Formula; Space group; Case; Method; Remark; Result
ZrNi3As2; C2/m, no. 12; (2 0 1) slab, nonmagnetic calculation; r2SCAN+rVV10; -; γ_surf 1.54 J m-2
Zn3In2O6; R3m; -; r²SCAN; -; "optical permittivity ε_opt 4.46; ionic dielectric constant 9.08; n 2.11; optical birefringence 0.019; reflectivity below the band gap 0.128; electronic contribution to the polarizability 17.9 Å³ per formula unit"
La2Ni5C3; P4/mbm, no. 127; -; r²SCAN; -; ρ × λ (worst axis) 79.0 ×10⁻¹⁶ Ω m²
SrCuSn3; I4mm, no. 107; -; r²SCAN; -; "Cu quadrupolar coupling constant CQ (absolute value) 6.04 MHz; highest nuclear quadrupole resonance frequency of copper 3.02 MHz"
ScSbO3; R3m; -; DD-r2SCANH with spin-orbit coupling; -; calculated VBM–CBM gap 5.49 eV
Ca2IrN2; I4/mmm, no. 139; -; r²SCAN; -; "width of the hyperbolic region 0.27 eV; interband ε2 averaged over 800–2500 nm 9.3"
La4Pd3Ga; Pmm2; -; r²SCAN; -; "interband imaginary permittivity ε″ at 3 eV 9.7; interband imaginary permittivity ε″ at 5 eV 7.0"
Ca2CrN3; P-1, no. 2; conduction electrons; HSE06 + spin-orbit coupling; -; "Seebeck coefficient at room temperature and a carrier concentration of 1e+18 cm⁻³ -588 μV K⁻¹; Seebeck coefficient at room temperature and a carrier concentration of 1e+19 cm⁻³ -391 μV K⁻¹; Seebeck coefficient at room temperature and a carrier concentration of 1e+20 cm⁻³ -205 μV K⁻¹; Seebeck coefficient at room temperature and a carrier concentration of 1e+21 cm⁻³ -75 μV K⁻¹"
YV2Co2; I4/mmm, no. 139; -; r²SCAN; -; "shear modulus 58.2 GPa; Young's modulus E 154 GPa; Poisson's ratio ν 0.33; ρ 6.65 g/cm³; incompressibility K 145 GPa; universal elastic anisotropy index 0.17"
Rh2Pd; I4/mmm, no. 139; -; r2SCAN+SOC; -; calculated VBM–CBM gap 0.00 eV
ZrBi4; I-42m; -; r2SCAN+rVV10; -; "volume-normalized absorption cross section of a small nanosphere in water (400–700 nm) 12 μm²/μm³; volume-normalized absorption cross section of a small nanosphere in water (700–1350 nm) 3.8 μm²/μm³"
PbCdS2; R-3m, no. 166; -; r²SCAN; -; VB1–VB2 splitting 1.08 eV
V3Mo2Cr2; C2/m, no. 12; -; r²SCAN; -; enthalpy of formation -0.01 eV/atom
Ag2AlSnSe4; I-4, no. 82; -; r2SCAN+rVV10; -; "electric field gradient (EFG) Vzz at selenium nuclei 13.0 ×10²¹ V/m²; EFG asymmetry (Se) 0.96"
LaNiGa3; I4mm, no. 107; -; AM05; -; D(E) averaged from about 0.2 eV below to about 0.2 eV above EF 0.497 states/eV per atom
MnSc2Se4; C2/m, no. 12; -; r²SCAN; -; "mh* along b 0.34 m_e; hole band mass in a direction inclined at 2° to [001] 0.66 m_e; m* of holes at 2° from the normal to (100) 1.2 m_e"
SrPd2SnSi; P4/nmm, no. 129; -; PBEsol + spin-orbit coupling; -; ħω_max 40 meV
LiCrH4; I41/amd, no. 141; -; r2SCAN + spin-orbit coupling; -; net spin magnetization 0.83 T
Cs2Y6N2Te7; C2/m, no. 12; -; r2SCAN+rVV10; -; "electric field gradient (EFG) Vzz at cesium nuclei 6.77 ×10²¹ V/m²; EFG asymmetry (Cs) 0.26; Cs quadrupolar coupling constant CQ (absolute value) 0.562 MHz; highest nuclear quadrupole resonance frequency of cesium 0.120 MHz; electric field gradient (EFG) Vzz at nitrogen nuclei 1.73 ×10²¹ V/m²; EFG asymmetry (N) 0.84"
B3AlPSb3; R3m, no. 160; -; HSE06; -; mean atomic volume 18.6 Å^3/atom
ICl2; P1, no. 1; -; r2SCAN+rVV10 shifted to the HSE06 gap; -; "n(0) 2.20; optical permittivity ε_opt 4.86; 589 nm refractive index 2.42; optical birefringence (λ → ∞) 0.591; optical anisotropy Δn (589 nm) 0.810; direct optical absorption onset E_onset at 1 μm⁻¹ 2.73 eV"
BaNi2SbAs; P4/nmm, no. 129; -; r²SCAN; -; ρ × λ (worst axis) 60.1 ×10⁻¹⁶ Ω m²
a-ZrO2–crystalline NbZrN2 interface, with 2 O/nm² at the interface; -; -; r²SCAN; "a learned potential made the glass; this method failed its lab check"; effective workfunction Φ_eff 4.004 eV
CsRbPb2I6; Pmn21, no. 31; -; PET-OMat-S+D3(BJ) (machine-learned potential); without LO-TO splitting; top zone-centre optical mode 119 1/cm
Mg2Ga2SeS4; P-3m1; Mg on Ga's site, in the growth that favours it most; r2SCAN+rVV10 with HSE06 band edges; -; "E_f(q = 0, EF = E_VBM) 0.36 eV; E_f(q = -1, EF = E_VBM) 0.52 eV"
In4NPAs2; Pmm2, no. 25; neutral P antisite on the In site (next to 2 N), 32-atom supercell; GGA-PBEsol; -; calculated energy gap between occupied and unoccupied states 0.190 eV
Sc4Pd3In; R-3m; -; PET-OMat-S (machine-learned potential); -; "arithmetic mean of the Voigt and Reuss shear moduli 26.44 GPa; E_VRH 72.65 GPa; C11 137.4 GPa; C12 81.95 GPa; C13 68.52 GPa; C33 151.6 GPa"
SrMn2O4; Pbcm; -; r2SCAN+U shifted to the HSE06 gap; -; "index of refraction along a at a wavelength of 589 nm 2.10; real part of the refractive index for E ∥ b at 589 nm 2.20; refractive index nc at 589 nm 2.25"
Y2AuAg3; P4mm, no. 99; -; HSE06; -; calculated VBM–CBM gap 0.00 eV
Hf2Pd9Te; P4/mmm, no. 123; -; r²SCAN; -; enthalpy of formation -0.66 eV/atom
Ba2ZrTiO6; Fm-3m, no. 225; Ti antisite on the Zr site; r2SCAN with HSE06 band edges; further charges may be stable; "(+2/0) charge transition level below the CBM 3.08 eV; (0/-1) charge transition level above the VBM 3.58 eV"
YTaRu2Os2Sn2; P-4m2, no. 115; temperature: 300; r²SCAN; -; "lattice thermal conductivity along the most conductive direction at room temperature (BTE, r2SCAN) 10.47 W m⁻¹ K⁻¹; isotope-pure κph at room temperature, averaged over directions (BTE, r2SCAN) 10.32 W m⁻¹ K⁻¹; 4-phonon to total scattering rate ratio for heat-carrying modes (phonon BTE, r2SCAN, 300 K) 6.2 %; r2SCAN BTE mean free path Λ50 at 50% thermal conductivity accumulation at room temperature 28.2 nm; κph,a (300 K, r2SCAN BTE) 10.47 W m⁻¹ K⁻¹; b-axis κl at room temperature obtained by solving the BTE with the r²SCAN functional 10.47 W m⁻¹ K⁻¹"